{"compound": "chalcopyrite BeSnAs2", "space_group": "I-42d", "system": "Li on Be's site, in the growth that favours it most", "method": "r2SCAN with HSE06 band edges", "formation energy with Fermi level at valence band top (charge 0) [eV]": 1.07, "formation energy with Fermi level at valence band top (charge -1) [eV]": 1.10}
{"compound": "CaYBiSe₄", "space_group": "P2/m", "system": "electron carriers", "method": "HSE06 + spin-orbit coupling", "highest power factor over relaxation time (300 K) [×10¹⁰ W/(m K² s)]": 8.2, "highest power factor over relaxation time (600 K) [×10¹⁰ W/(m K² s)]": 19, "highest power factor over relaxation time (900 K) [×10¹⁰ W/(m K² s)]": 32}
{"compound": "ordered Ge₀.₃₁₂₅Si₀.₆₈₇₅", "space_group": "Cm", "system": "In_Ge defect, 2a site at (0.87, 0, 0.06)", "method": "r2SCAN with HSE06 band edges", "transition level above valence band (0/-1) [eV]": 0.13, "transition level below conduction band (0/-1) [eV]": 0.92}
{"compound": "Ca₂InRuO₆", "space_group": "C2/m", "method": "DFT-HSE06", "computed least direct gap [eV]": 2.56}
{"compound": "ZnPtF₆", "space_group": "R-3", "system": "p-type carriers", "method": "HSE06 + spin-orbit coupling", "remark": "The holes are so heavy that they may hop rather than move in bands, which the calculation assumes", "Seebeck coefficient at 900 K (doping 1e+18 per cm³) [μV/K]": 860, "Seebeck coefficient at 900 K (doping 1e+19 per cm³) [μV/K]": 661, "Seebeck coefficient at 900 K (doping 1e+20 per cm³) [μV/K]": 462, "Seebeck coefficient at 900 K (doping 1e+21 per cm³) [μV/K]": 260}
{"compound": "ordered W₀.₅Mo₀.₅S₁.₅Se₀.₅", "system": "ultrathin sheet, +2% in-plane uniaxial strain perpendicular to the shortest lattice vector", "method": "mTASK", "remark": "doubtful", "ionization potential [eV]": 5.87}
{"compound": "SrS₃ (strontium trisulfide)", "space_group": "Aea2", "system": "P_S defect, 4a site at (0, 0, 0.46)", "method": "r2SCAN+rVV10 with HSE06 band edges", "zero phonon line (electron capture at charge 0) [eV]": 1.03, "relaxation energy (electron capture at charge 0) [eV]": 0.46, "mean phonon energy (electron capture at charge 0) [meV]": 28, "lower bound on the Huang Rhys factor (electron capture at charge 0)": 16.3, "classical barrier to nonradiative capture (electron capture at charge 0) [eV]": 0.18, "emission peak if radiative (electron capture at charge 0) [eV]": 0.58}
{"compound": "Li6Si2O7", "space_group": "P-421m", "method": "DFT-r2SCAN", "shear modulus [GPa]": 60.7, "Young's modulus [GPa]": 148, "Poisson ratio": 0.22, "density [g/cm³]": 2.44, "hydrostatic bulk modulus [GPa]": 86.1, "universal anisotropy index": 0.38}
{"compound": "melt-quenched amorphous Hf₃₃.₃₃O₆₆.₆₇", "system": "Ir_Hf defect", "method": "DFT-HSE06", "remark": "this method missed its lab check; a learned potential made the glass", "standard deviation over sites of the vertical level above valence band (charge +1 to 0) [eV]": 0.51, "standard deviation over sites of the vertical level above valence band (charge 0 to +1) [eV]": 0.15, "standard deviation over sites of the vertical level above valence band (charge 0 to -1) [eV]": 0.22, "standard deviation over sites of the vertical level above valence band (charge -1 to 0) [eV]": 0.32, "standard deviation over sites of the vertical level above valence band (charge -1 to -2) [eV]": 0.77, "standard deviation over sites of the vertical level above valence band (charge -2 to -1) [eV]": 0.41}
{"compound": "ZrSi₂O₆", "space_group": "C2/c", "system": "Oᵢ defect", "method": "DFT-HSE06", "transition level above valence band (+1/0) [eV]": 1.55, "transition level below conduction band (+1/0) [eV]": 5.23, "transition level above valence band (0/-1) [eV]": 3.50, "transition level below conduction band (0/-1) [eV]": 3.28, "transition level above valence band (-1/-2) [eV]": 3.67, "transition level below conduction band (-1/-2) [eV]": 3.12}
{"compound": "PbSnZn₂Te₄", "space_group": "C2/m", "method": "DFT-r2SCAN", "mean distance from the Pb site to its 6 nearest neighbours [Å]": 3.204}
{"compound": "chalcopyrite lithium thioindate", "method": "DFT-r2SCAN", "net moment [μB per atom]": 0.00}
{"compound": "Tl₂BaNbCl₈", "space_group": "P2/m", "method": "r2SCAN+rVV10", "energy above hull [meV/atom]": 101, "cohesive energy [eV/atom]": 3.79, "density [g/cm³]": 4.21, "formation energy with spin-orbit coupling [eV/atom]": -1.741}
{"compound": "Ga₂(HPO₃)₃ (gallium phosphite)", "space_group": "P6₃/m", "method": "DFT-r2SCAN", "mean Bader charge (Ga) [e]": 2.13, "mean Bader charge (H) [e]": -0.58, "mean Bader charge (P) [e]": 3.70, "mean Bader charge (O) [e]": -1.51}
{"compound": "Nb₂MoO₈", "space_group": "P1", "system": "Moᵢ defect", "method": "r2SCAN with HSE06 band edges", "remark": "further charges may be stable", "transition level above valence band (+6/+5) [eV]": 1.69, "transition level below conduction band (+6/+5) [eV]": 1.60, "transition level above valence band (+4/+3) [eV]": 2.83}
{"compound": "ordered Ga₀.₇₅Al₀.₂₅N", "space_group": "Pm", "method": "DFT-r2SCAN", "bulk modulus [GPa]": 201}